DFT (r2SCAN) gives PdCa<sub>3</sub>Ba in Pm-3m, cubic a zz component of the Ba electric-field-gradient tensor in its principal axis system of 0.00 ×10²¹ V/m² and a zz component of the Pd electric-field-gradient tensor in its principal axis system of 0.00 ×10²¹ V/m².